Simulation summary

We ran DFT-r2SCAN on Sc8Ni2Pt (space group C2/m) and found that its DOS(EF) (with SOC) is 0.67 per eV per atom and its atomisation energy per atom including spin-orbit effects is 4.68 eV per atom.
We ran DFT-r2SCAN on ScAgAlSn (space group Pmmm) and found that its elastic constant C11 is 148 GPa, its elastic constant C12 is 61.1 GPa, its elastic constant C13 is 51.4 GPa, its elastic constant C22 is 143 GPa, its elastic constant C23 is 62.8 GPa and its elastic constant C33 is 134 GPa.
We ran DFT-r2SCAN on Ca2FeNbO6 (space group C2/c) and found that its maximum on-site magnetic moment is 3.84 Bohr magnetons, its saturation magnetization is 0.00 T and its energy by which FM order is favored over the best competing order is -195 meV per magnetic atom.
When yttrium fluoride carbonate (space group P-62m) is calculated with DFT-HSE06, the optical permittivity ε_opt is 2.95, the refractive index is 1.72, the n_max − n_min is 0.105, the sub-bandgap reflectance is 0.070 and the electronic polarisability is 6.11 Å³ per formula unit.
We ran r2SCAN+rVV10 on a self-localized electron in diantimony trisulfide (space group C2/m) (remark: no self-trapped carrier was found) and found that its self-trapping energy is 0.00 eV.
When Sr2FeHfO6 (space group C2/m) is calculated with r2SCAN+U, the d ln μ/d ln V of the magnetic moment μ is 0.33 and the hydrostatic bulk modulus is 161 GPa.
We ran r2SCAN + spin-orbit coupling on holes in rock-salt ZrC (space group Fm-3m) (remark: The undoped crystal's own electrons and holes change the coefficient by 10 μV/K or more up to 10²¹ per cm³ at 300 K, up to 10²¹ at 600 K and up to 10²¹ at 900 K, and the second set's often at heavier doping and lower temperature too. Those values, of which some even have their sign reversed, hang on the overlap, and on giving electrons and holes the same relaxation time. r2SCAN can close a real gap. HSE06 gives these bands no gap) and found that its largest ratio of power factor to scattering time at 300 K is 0.0087 ×10¹⁰ W/(m K² s), its largest ratio of power factor to scattering time at 600 K is 0.057 ×10¹⁰ W/(m K² s) and its largest ratio of power factor to scattering time at 900 K is 0.48 ×10¹⁰ W/(m K² s).
We ran DFT-HSE06 on NaAuP2 (space group C2/c) and found that its computed minimum vertical gap between the valence and conduction bands is 1.09 eV, its computed electronic band gap Eg with SOC included is 0.62 eV and its computed smallest direct gap including spin–orbit coupling (SOC) is 1.14 eV.
When melt-quenched amorphous Ge0.49Te0.33Se0.18 is calculated with r2SCAN+rVV10 (remark: a learned potential made the glass), the mass per unit volume is 5.272 g/cm³, the elastic modulus is 29.563 GPa, the average coordination number is 3.012, the mean bond length ⟨d⟩ is 2.634 Å and the E_form is 0.002 eV per atom.
We ran AM05+SOC on ordered Sn0.375Ge0.25Si0.375 (space group P3m1) and found that its average DOS within approximately ±0.2 eV of the Fermi level is 0.177 states/eV per atom.
We ran r2SCAN+rVV10 on Sn3Te2Se (space group P-3m1) and found that its spectral reflectance R(λ) at 450 nm is 70 %, its spectral reflectance R(λ) at 550 nm is 72 %, its spectral reflectance R(λ) at 633 nm is 70 % and its spectral reflectance R(λ) at 650 nm is 70 %.
When Ti8InBi2 (space group C2/m) is calculated with DFT-r2SCAN, the PDOS(EF) of titanium 3d orbitals per eV per atom of Ti is 0.62, the PDOS(EF) of indium 5s orbitals per eV per atom of In is 0.009, the PDOS(EF) of indium 5p orbitals per eV per atom of In is 0.11, the PDOS(EF) of bismuth 6s orbitals per eV per atom of Bi is 0.005 and the PDOS(EF) of bismuth 6p orbitals per eV per atom of Bi is 0.077.
When neutral V_S (site 2 of 2) in ordered CdS0.25Se0.75 (space group P3m1) (48-atom cell, from the pure elements) is calculated with DFT (LDA) (remark: doubtful: it includes the strain energy of another functional's geometry), the defect formation enthalpy ΔHf is 3.30 eV.
When PrCo4B (space group P6/mmm) is calculated with DFT-PBEsol, the bulk resistivity at room temperature is 37.0 μΩ·cm.
We ran DFT-r2SCAN on BaSc2Pt9 (space group R-3m) and found that its spectral reflectance R(λ) at 450 nm is 60 %, its spectral reflectance R(λ) at 550 nm is 62 %, its spectral reflectance R(λ) at 633 nm is 66 % and its spectral reflectance R(λ) at 650 nm is 66 %.
We ran DFT-PBEsol on In3Ga2Al2P7 (space group R3m) (remark: without LO-TO splitting) and found that its highest phonon wavenumber at q = 0 (without LO–TO splitting) is 454 cm⁻¹.
When RbBe2UCl8 (space group R-3) is calculated with r2SCAN+U, the saturation magnetization is 0.11 T.
We ran r2SCAN+rVV10 on Rb2CuCl3F (space group Amm2) and found that its effective mass of electrons is 10.00 mₑ.
Measurements on LiGaO2 (orthorhombic, Pna21) find a band gap of 5.6 eV. We ran G0W0@r2SCAN on lithium metagallate (space group I-42d) and found that its onset energy of fast electron-initiated impact ionization (G0W0) is 12.9 eV, its computed G₀W₀ QP energy gap taken as input to the ionization rates is 6.15 eV and its G_0W_0 lifetime τe at E − E_CBM = 15 eV is 4.73 fs.
We ran r2SCAN+rVV10 on ZnS2O6F2 (space group P-3) (at 300 K) and found that its upper cut-off frequency enclosing 50% of the integrated spectral thermal conductivity κ(ω) is 52 cm⁻¹ and its upper cut-off frequency enclosing 90% of the integrated spectral thermal conductivity κ(ω) is 143 cm⁻¹.
When the (110) surface of CrSi (space group P4/nmm) (10.6 Å film) is calculated with SCAN+rVV10, the average DOS within approximately ±0.2 eV of the Fermi level is 0.548 states/eV per atom.
We ran DFT-r2SCAN on LaIr3Pd2 (space group P6/mmm) and found that its La 5d orbital occupancy per atom is 2.1, its mean energy of the filled lanthanum 5d states measured from the Fermi level is -2.89 eV, its La 4f orbital occupancy per atom is 0.2, its mean energy of the filled lanthanum 4f states measured from the Fermi level is -2.03 eV, its Ir 5d orbital occupancy per atom is 7.9 and its mean energy of the filled iridium 5d states measured from the Fermi level is -2.79 eV.
We ran r2SCAN+U on Ba8Mn8O23 (space group Amm2) and found that its elastic constant C11 is 239 GPa, its elastic constant C12 is 32.1 GPa, its elastic constant C13 is 44.0 GPa, its elastic constant C22 is 193 GPa, its elastic constant C23 is 62.8 GPa and its elastic constant C33 is 185 GPa.
When Ce4PaS10 (space group I4/m) is calculated with DFT-r2SCAN, the DOS(EF) (with SOC) is 0.79 per eV per atom.